Simulation summary

H6SiC2P2O6 in P63 was studied in r2SCAN+rVV10, where its cell volume (Z = 2) equals 363.1 Å³.
Within rev-vdW-DF2, Ga4N2AsSb in Pmm2 is found to have a cell volume (8 atoms) of 149.4 Å³.
Within DFT-r2SCAN, N3O2Zr4 in P63/mmc is found to have a cell volume of 223.4 Å³, a number of formula units Z of 2 and a volume per atom of 12.41 Å³.
Within rev-vdW-DF2, AlS2 in P-1 is found to have a cell volume of 132.7 Å³ and a number of atoms in the cell of 6.
Within PET-OMat-S (machine-learned potential), Zr8Cr in I4/mmm is found to have a cell volume of 390.5 Å³, a number of formula units Z of 2 and a volume per atom of 21.70 Å³.
YAl3P4 in Cm was studied in DFT-PBEsol, where its cell volume (16 atoms) equals 363.7 Å³.
Ti4PN2S in P-6m2 was studied in SCAN, where its cell volume equals 97.01 Å³, its number of formula units Z equals 1 and its volume per atom equals 12.13 Å³.
HfO4V in P21 was studied in PET-OMat-S (machine-learned potential), where its cell volume (Z = 2) equals 138.0 Å³ and its volume per atom equals 11.50 Å³.
Lu2O7Pb2 in Fd-3m was studied in DFT-r2SCAN, where its cell volume equals 1185 Å³ and its number of formula units Z equals 8.
AgCuSe4SnZn in I-4 was studied in DFT-PBEsol, where its cell volume equals 385.2 Å³ and its number of atoms in the cell equals 16.
Cr3MoO12 in P4mm was studied in DFT-PBEsol, where its cell volume (Z = 1) equals 220.1 Å³.
Within PET-OMAD-S (machine-learned potential), Cd2Hg2MgS5 in Imm2 is found to have a cell volume of 489.8 Å³, a number of atoms in the cell of 20 and a volume per atom of 24.49 Å³.
AsCa3GaO3 in P63/mmc was studied in DFT (LDA), where its cell volume equals 309.3 Å³ and its number of atoms in the cell equals 16.
Ca8FeNb10O39TiTl4 in P1 was studied in r2SCAN+U, where its cell volume (Z = 1) equals 885.2 Å³.
Within r2SCAN+rVV10, Cs2SiH2Cl4 in I4/mmm is found to have a cell volume (18 atoms) of 503.5 Å³.
AlRu2Si in Fm-3m was studied in DFT-r2SCAN, where its cell volume equals 202.2 Å³, its number of atoms in the cell equals 16 and its volume per atom equals 12.64 Å³.
GaIn5N6 in Cm was studied in PET-MAD-S 1.6 (machine-learned potential), where its cell volume equals 355.4 Å³ and its number of atoms in the cell equals 24.
Ba3Ge2Zn4 in C2/m was studied in DFT-r2SCAN, where its cell volume (18 atoms) equals 501.4 Å³.
S3SeZn4 in Pm was studied in DFT-PBEsol, where its cell volume equals 319.6 Å³ and its number of formula units Z equals 2.
Within DFT-PBEsol, Fe2Mn2Ni5Pd in Pmmm is found to have a cell volume (10 atoms) of 113.9 Å³.
Ag2Ge2NiO6 in Fdd2 was studied in PBE+U, where its cell volume (88 atoms) equals 1290 Å³ and its volume per atom equals 14.66 Å³.
CH3F in P21/c was studied in rVV10, where its cell volume (20 atoms) equals 175.6 Å³ and its volume per atom equals 8.779 Å³.
Within DFT-r2SCAN, CdZn2O3 in Cc is found to have a cell volume of 315.4 Å³ and a number of formula units Z of 4.
C13H13NO3 in P21 was studied in r2SCAN+rVV10, where its cell volume (60 atoms) equals 533.4 Å³.
lithium thiogallate in I-42d was studied in SCAN+rVV10, where its cell volume equals 314.8 Å³ and its number of formula units Z equals 4.
MgPRh in Pnma was studied in r2SCAN+rVV10, where its cell volume (Z = 4) equals 175.6 Å³.
Ag2S3Si in Cmc21 was studied in DFT (LDA), where its cell volume equals 477.2 Å³ and its number of formula units Z equals 4.
Within SevenNet-0 (machine-learned potential), Cu2GeMn in Cmcm is found to have a cell volume (16 atoms) of 206.1 Å³.
Within HSE06+D3(BJ), PdPtSTe3 in Cm is found to have a cell volume (12 atoms) of 253.0 Å³ and a volume per atom of 21.08 Å³.
Within DFT-PBEsol, Hg4STe3 in C2/m is found to have a cell volume of 406.7 Å³ and a number of atoms in the cell of 16.
AlIn5N6 in P-4m2 was studied in PET-MAD-S 1.6 (machine-learned potential), where its cell volume (12 atoms) equals 175.2 Å³.
Within DFT-HSE06, CdGa2Se2Te2 in C2 is found to have a cell volume of 414.5 Å³, a number of atoms in the cell of 14 and a volume per atom of 29.61 Å³.